First-principles data

## Y3Sc2Ag3 (Immm, #71)
DFT (r2SCAN) results
remark: metallic, and in good metals electrons carry most of the heat
K/μ: 2.15
longitudinal sound velocity v_L: 4.28 km/s
speed of sound (transverse waves): 2.30 km/s
average sound velocity: 2.56 km/s
Debye temperature θ_D: 264 K
lower limit of lattice thermal conductivity: 0.59 W m-1 K-1

## SnTaV2O8 (Cmmm)
r2SCAN+U results
μ_0M_s: 0.26 T
spin polarisation at the Fermi level: 100 %

## Cs2CuIrI6 (Fm-3m, #225)
MACE-MPA-0 (machine-learned potential) results
atomic volume: 37.0 Å³ per atom

## HfSb2 (hafnium diantimonide) (I4/mcm, #140)
DFT (r2SCAN) results
a-axis length: 6.812 Å
c: 6.177 Å
ρ_calc: 9.780 g/cm3
average nearest-neighbour interatomic distance: 2.904 Å

## NaMn5S8 (P1, #1)
DFT (r2SCAN) results
cohesive energy per atom: 3.87 eV atom⁻¹
ρ_calc: 3.41 g/cm3

## BaMg2In2N4 (P4/m, #83)
DFT (r2SCAN) results
net magnetic moment μ: 0.00 Bohr magnetons per atom

## LaNiCu2 (R3m, #160)
PET-OMat-S (machine-learned potential) results
E_form: -0.22 eV atom⁻¹

## L12 ScPt3 (Pm-3m)
DFT (r2SCAN) results
CIELAB lightness L*: 82
a* (CIELAB colour): -3
yellowness (b*): -2
chroma in the CIE L*a*b* colour space: 3